{"formula": "Mo3WN4", "sg": "P-6m2", "xc": "PBEsol", "lowest ω_opt(Γ) (< 0 if imaginary) [1/cm]": 124.1}
{"formula": "AgAlSiS4", "sg": "I-4, no. 82", "case": "+1% isotropic strain within the (001) plane", "xc": "PBEsol", "lowest ω_opt(Γ) (< 0 if imaginary) [1/cm]": 64.07, "mean high-frequency relative permittivity": 5.698, "n_avg (long-wavelength limit, mean over directions)": 2.387, "birefringence Δn (n_e − n_o)": -0.017}
{"formula": "MgAl2O4 spinel", "case": "+2.4% axial strain in the [111] direction", "xc": "r2SCAN+D3(BJ)", "lowest ω_opt(Γ) (< 0 if imaginary) [1/cm]": 256.5, "mean high-frequency relative permittivity": 2.909, "n_avg (long-wavelength limit, mean over directions)": 1.705, "birefringence Δn (n_e − n_o)": 0.013, "experiment": "unstrained MgAl2O4 (Fd-3m): electronic permittivity 2.95 (square of refractive index, labelled sodium D line); unstrained MgAl2O4 (spinel, Fd-3m): refractive index 1.72 (visible light)"}
{"formula": "Pb3ZnSeTe3", "sg": "Pm, no. 6", "case": "cell parameters taken from Hg3ZnSeTe3", "xc": "MACE-MPA-0 (machine-learned potential)", "lowest ω_opt(Γ) (< 0 if imaginary) [1/cm]": 13.98}
{"formula": "In2Ga3NAs4", "sg": "R3m, no. 160", "case": "+1% isotropic strain within the (0001) plane", "xc": "PET-OMat-S (machine-learned potential)", "lowest ω_opt(Γ) (< 0 if imaginary) [1/cm]": 34.30}
{"formula": "Ga3Al4P6As", "sg": "R3m", "xc": "PET-MAD-S 1.6 (machine-learned potential)", "lowest ω_opt(Γ) (< 0 if imaginary) [1/cm]": 41.93, "average κ_L at room temperature [W/m·K]": 38.15, "lattice thermal conductivity perpendicular to the c axis at room temperature [W/m·K]": 45.10, "lattice thermal conductivity κ_L along c at room temperature [W/m·K]": 24.25, "average lattice thermal conductivity of the isotopically pure crystal at room temperature [W/m·K]": 38.86}
{"formula": "ordered In0.2Ga0.8Sb", "sg": "Imm2, no. 44", "xc": "PBEsol", "lowest ω_opt(Γ) (< 0 if imaginary) [1/cm]": 38.55, "average κ_L at room temperature [W/m·K]": 12.75, "average lattice thermal conductivity of the isotopically pure crystal at room temperature [W/m·K]": 12.87, "experiment": "In0.2Ga0.8Sb (alloy, F-43m): thermal conductivity 0.068 W/(cm K) (polycrystal, 300 K)"}
{"formula": "Ba2GaSbO6", "sg": "Fm-3m, no. 225", "xc": "WC", "lowest ω_opt(Γ) (< 0 if imaginary) [1/cm]": 93.67}